Within DFT-r2SCAN, Al$_{23}$V$_4$ in P6$_3$/mmc is found to have a volume of the conventional unit cell (Z = 2) of 851.2 Å³ and a volume per atom of 15.76 Å³.